Computed values

[r2SCAN with HSE06 band edges] Zn4P6N12S (space group I-43m), S-site As: unpaired electron count at charge +2 = 3, unpaired electron count at charge +1 = 2, unpaired electron count at charge 0 = 1, unpaired electron count at charge -1 = 0.00
[r2SCAN meta-GGA] Ir2In3 (space group P-3m1): net spin moment = 0.00 Bohr magnetons per atom
[HSE06+D3] CrW7S16 (space group P-6m2): formation energy from the elements = -0.85 eV/atom
[r2SCAN with hybrid band edges] a-TiO2 on top of InGaAs2 (remark: a learned potential made the glass; this method failed its lab check): conduction-edge offset (TiO2 relative to InGaAs2) = 1.386 eV, valence-edge offset (hole barrier) = 2.753 eV
[r2SCAN+rVV10] PbCm2Br2 (space group P-3m1): volume = 33.0 A^3/atom
[MACE-MPA-0 (machine-learned potential)] Hf8NiGe3 (space group P422): volume = 19.1 A^3/atom
[r2SCAN meta-GGA] Ni2MnGa (space group I4/mmm), (112) surface, ending in Ni2MnGa over Ni2MnGa: outward displacement of the outermost Ni atoms relative to the slab centre = -0.13 Å, outward displacement of the outermost Mn atoms relative to the slab centre = 0.11 Å, outward displacement of the outermost Ga atoms relative to the slab centre = 0.10 Å
[r2SCAN meta-GGA] La3YLu2O9 (space group P3m1): average electron effective mass = 2.13 m_0